Computed values

compound; space group; system; theory; remark; result
Ba₅SnTe₆; #12; Te vacancy, lattice site 4i, frac. coords [0.26, 0, 0.74]; DD-RSH-CAM; further charges may be stable; "transition level above valence band (+2/+1) 1.80 eV; transition level below conduction band (+2/+1) 0.75 eV; transition level above valence band (+1/0) 2.01 eV; transition level below conduction band (+1/0) 0.54 eV"
Cs₂CuBr₄; #62; -; r2SCAN+U+rVV10; -; "field gradient Vzz (Cu) -14.1 ×10²¹ V/m²; field gradient's asymmetry (Cu) 0.14; quadrupole coupling size (Cu) 75.0 MHz; highest NQR line (Cu) 37.6 MHz"